When SrAl2SiSn [P3m1] is calculated with N12, the cell volume is 119.5 Å³ and the number of atoms in the cell is 5.
We ran GGA-PBE on MgAg3 [P6_3/mmc, No. 194] and found that its cell volume (Z = 2) is 144.0 Å³.
We ran GGA-PBE on Fe3Co2Pd [P4/mmm] and found that its cell volume is 74.30 Å³ and its number of atoms in the cell is 6.
When FeCo4In5 [P4/mmm, No. 123] is calculated with SevenNet-l3i5 (machine-learned potential), the cell volume (10 atoms) is 155.4 Å³.
We ran r²SCAN on L12 PdCu3 [Pm-3m, No. 221] and found that its cell volume is 49.48 Å³, its number of formula units Z is 1 and its volume per atom is 12.37 Å³.
We ran r²SCAN on Sc3NiRh2In3 [P-62m, No. 189] and found that its cell volume is 164.8 Å³, its number of formula units Z is 1 and its volume per atom is 18.31 Å³.
We ran SevenNet-l3i5 (machine-learned potential) on Hf2PtGa2 [C2/m, No. 12] and found that its cell volume is 363.5 Å³ and its number of atoms in the cell is 20.
When tetragonal NaTaO3 [P4/mbm, No. 127] is calculated with LDA, the cell volume is 115.1 Å³ and the number of formula units Z is 2.